r2SCAN run on Au2AgCuMg2Sc2 (P-4m2) finished: mean Bader charge on scandium atoms = 1.60 e, mean Bader charge on magnesium atoms = 1.57 e, mean Bader charge on copper atoms = -1.09 e, mean Bader charge on silver atoms = -1.12 e, mean Bader charge on gold atoms = -2.07 e
r2SCAN run on Rh12Sr2P7 (P-3) finished: mean Bader charge on strontium atoms = 1.36 e, mean Bader charge on rhodium atoms = -0.13 e, mean Bader charge on phosphorus atoms = -0.17 e